Simulation summary

We ran PBEsol on Sr3SeTe2 (space group P-6m2) and found that its volume of the conventional unit cell (Z = 1) is 204.8 Å³.

We ran GFN1-xTB (tight binding) on CSi7 (space group Amm2) and found that its volume of the conventional unit cell (Z = 2) is 305.3 Å³ and its volume per atom is 19.08 Å³.

When NaBO2 (space group R-3c) is calculated with r²SCAN, the volume of the conventional unit cell (hexagonal axes) is 778.3 Å³, the number of atoms in the cell is 72 and the volume per atom is 10.81 Å³.

We ran PBE on TiW2NbSi4 (space group Pmm2) and found that its volume of the conventional unit cell is 122.1 Å³ and its number of formula units Z is 1.

We ran PBEsol on VPdCoNi (space group Pmmm) and found that its volume of the conventional unit cell (4 atoms) is 47.10 Å³.

We ran PBE+D3(BJ) on ScVF6 (space group P-31m) and found that its volume of the conventional unit cell (Z = 1) is 119.0 Å³ and its volume per atom is 14.88 Å³.

We ran HISS on Al₅Co₄Ta (space group No. 123) and found that its volume of the conventional unit cell (10 atoms) is 119.8 Å³.

When S₅Sc₆ (space group No. 12) is calculated with HSE06, the volume of the conventional unit cell is 405.2 Å³, the number of atoms in the cell is 22 and the volume per atom is 18.42 Å³.

When C₃In₂Ta₅ (space group No. 166) is calculated with PET-OMAD-S (machine-learned potential), the volume of the conventional unit cell (hexagonal axes) is 431.9 Å³ and the number of formula units Z is 3.

When Ba₂O₆PbSn (space group No. 225) is calculated with MACE-MPA-0 (machine-learned potential), the volume of the conventional unit cell is 620.8 Å³, the number of atoms in the cell is 40 and the volume per atom is 15.52 Å³.

When Nb₃Ta₂Zr (space group No. 123) is calculated with PET-OMAD-S (machine-learned potential), the volume of the conventional unit cell (Z = 1) is 109.3 Å³.

When MgNiO₄Pd₂ (space group No. 12) is calculated with PET-OMat-S (machine-learned potential), the volume of the conventional unit cell is 184.8 Å³ and the number of formula units Z is 2.

When B₄CaLaRu₆ (space group No. 47) is calculated with r²SCAN, the volume of the conventional unit cell (Z = 1) is 160.0 Å³ and the volume per atom is 13.33 Å³.

We ran r²SCAN+rVV10 on Ca2InBi5 (space group I4/mmm) and found that its volume of the conventional unit cell is 472.6 Å³, its number of formula units Z is 2 and its volume per atom is 29.54 Å³.

We ran LDA on AgHf₂Mo (space group No. 225) and found that its volume of the conventional unit cell is 282.6 Å³ and its number of formula units Z is 4.

We ran r²SCAN+rVV10 on AlB₁₁Bi₄S₂₄ (space group No. 1) and found that its volume of the conventional unit cell (40 atoms) is 874.4 Å³ and its volume per atom is 21.86 Å³.